Calculated properties

HSE06 hybrid DFT run on beta-Ga2O3, native Ga interstitial finished: total magnetic moment in charge state +3 = 0 μB, total magnetic moment in charge state +1 = 0 μB